{"compound": "cubic TbHg(111)/hexagonal aluminum nitride (10-10) interface, coincidence cell 2", "method": "r2SCAN+rVV10 with HSE06 band edges", "remark": "this method failed a lab check: a barrier's change between two metals on one substrate; 4f levels left out", "n-type SBH [eV]": 2.44, "p-type SBH [eV]": 3.21}
{"compound": "TiBeB (0001) surface", "space_group": "P63/mmc, no. 194", "method": "r2SCAN", "surface energy σ [J/m2]": 2.62}
{"compound": "BiSnF5", "space_group": "Pbca, no. 61", "method": "r2SCAN+rVV10", "formation energy [eV/atom]": -2.55}
{"compound": "MnIn(BF4)2", "space_group": "P-3m1, no. 164", "method": "HSE06", "largest sphere-integrated Mn moment magnitude [μB]": 4.24, "largest sphere-integrated In moment magnitude [μB]": 0.22}
{"compound": "Fr3AtI2Br3Cl3", "space_group": "Cm, no. 8", "method": "r2SCAN+D3(BJ)-ATM", "remark": "doubtful: it includes the strain energy of another functional's geometry", "formation energy [eV/atom]": -1.39}
{"compound": "FrK2As (110) surface", "space_group": "Fm-3m, no. 225", "system": "thickness t = 8.8 Å", "method": "PET-MAD-S 1.6 (machine-learned potential)", "surface energy σ [J/m2]": 0.21}
{"compound": "Ag2BiF6", "space_group": "C2/m, no. 12", "method": "r2SCAN", "electric field gradient V_zz at Ag [×10²¹ V/m²]": -8.00, "quadrupole asymmetry parameter for silver": 0.54, "electric field gradient V_zz at Bi [×10²¹ V/m²]": -11.3, "quadrupole asymmetry parameter for bismuth": 0.15, "Bi NQCC (absolute value) [MHz]": 115, "highest-frequency Bi NQR line [MHz]": 19.2}
{"compound": "Na3CoCr3Se8", "space_group": "R-3m, no. 166", "method": "r2SCAN", "nearest-neighbour Co–Se distance [angstrom]": 2.44, "nearest-neighbour Cr–Se distance [angstrom]": 2.53, "nearest-neighbour Na–Se distance [angstrom]": 2.96}
{"compound": "Ta2Fe3Ge", "space_group": "R-3m, no. 166", "method": "r2SCAN", "largest site-resolved magnetic moment [μB]": 2.33, "volume magnetization μ_0M [T]": 0.00, "abs(P(E_F)) [%]": 0.00, "E(lowest non-FM order) − E(FM) [meV per magnetic atom]": -13}
{"compound": "Ba2CaWO6", "space_group": "I4/m, no. 87", "method": "HSE06+BSE", "binding energy of the lowest Q = 0 exciton [eV]": 0.881, "589 nm refractive index with excitonic contributions included": 2.186}
{"compound": "RbNaMnCl4", "space_group": "P21/m", "method": "r2SCAN+U+rVV10 shifted to the HSE06 gap", "photon energy at which the direct absorption coefficient reaches 1 μm⁻¹ [eV]": 5.64, "computed optical absorption onset relative to E_g [eV]": 0.39, "photon energy at which the direct absorption coefficient reaches 10 μm⁻¹ [eV]": 6.56, "direct contribution to the absorption coefficient at 589 nm [per μm]": 0.00, "theoretical maximum power conversion efficiency of a 0.5 μm thick solar cell from direct absorption [%]": 0.0}
{"compound": "film of Heusler Co2MnGe(111) on hexagonal holmium(0001)", "method": "r2SCAN+rVV10", "ideal work of separation [J/m2]": 4.25, "shortest interatomic distance across the interface [angstrom]": 2.39, "contact potential difference Φ(Co2MnGe) − Φ(Ho) [eV]": 0.887}
{"compound": "film of fcc aluminum(111) on monoclinic HZO(10-2) [ferroelectric hafnia (210)]", "method": "r2SCAN+rVV10", "shortest interatomic distance across the interface [angstrom]": 1.84, "interfacial dipole shift [eV]": 0.865}
{"compound": "Ag3VS4", "space_group": "Pmn21, no. 31", "method": "r2SCAN", "electric field gradient V_zz at V [×10²¹ V/m²]": -0.28, "quadrupole asymmetry parameter for vanadium": 0.87, "V NQCC (absolute value) [MHz]": 0.352, "highest-frequency V NQR line [MHz]": 0.069}
{"compound": "KLiPb2Br6", "space_group": "R3, no. 146", "method": "r2SCAN+rVV10", "VB1–VB2 splitting [eV]": 0.69}
{"compound": "Mg2Ag8Sb", "space_group": "C2/m, no. 12", "method": "r2SCAN", "formation energy [eV/atom]": -0.06}
{"compound": "Ba3Ta2S8", "space_group": "R-3m, no. 166", "method": "r2SCAN+rVV10", "B_0 [GPa]": 43}
{"compound": "CaMoO3", "space_group": "P21/c, no. 14", "method": "r2SCAN+U", "B_0 [GPa]": 179}
{"compound": "C14 Laves phase TmRu2", "method": "r2SCAN", "absorptive part of the interband relative permittivity at 3 eV": 20, "absorptive part of the interband relative permittivity at 5 eV": 7.4}
{"compound": "MnRh5Al4 (100) surface", "space_group": "P4/mmm, no. 123", "system": "terminated by 5 Rh, with MnAl4 beneath", "method": "r2SCAN", "WF [eV]": 4.21}
{"compound": "TiSe5", "space_group": "Cmcm, no. 63", "system": "n-type carriers", "method": "r2SCAN + SOC", "remark": "The undoped crystal's own electrons and holes change the coefficient by 10 μV/K or more up to 10¹⁹ per cm³ at 300 K, up to 10²⁰ at 600 K and up to 10²⁰ at 900 K, and the second set's often at heavier doping and lower temperature too. Those values hang on the gap, and on giving electrons and holes the same relaxation time. r2SCAN usually makes a gap too narrow", "thermopower at 900 K for a doping level of 1e+19 cm⁻³ [uV/K]": -16, "thermopower at 900 K for a doping level of 1e+20 cm⁻³ [uV/K]": -128, "thermopower at 900 K for a doping level of 1e+21 cm⁻³ [uV/K]": -116}
{"compound": "La6RuRh", "space_group": "R-3, no. 148", "method": "r2SCAN", "volume [Å3/atom]": 35.0}
{"compound": "amorphous Ga2O3", "system": "interstitial Ti, mean over sites", "method": "HSE06", "remark": "this method failed its lab check; a learned potential made the glass; only 1 of 6 sites gave a value", "Hubbard correlation energy U_eff of the center with charge +1 [eV]": 0.64}
{"compound": "SrSn3S4", "space_group": "Pm, no. 6", "system": "Fe-for-Sn substitution (Fe(Sn)), Wyckoff position 1a at (0.21, 0, 0.51), chemical potentials most favourable to the defect", "method": "r2SCAN+rVV10 with HSE06 band edges", "formation energy (charge 0, Fermi level at VBM) [eV]": 0.98, "formation energy (charge -1, Fermi level at VBM) [eV]": 1.92, "formation energy (charge -2, Fermi level at VBM) [eV]": 3.17}